We ran r2SCAN on CuNiCo [I4mm, No. 107] and found that its ΔH_f is 0.07 eV per atom.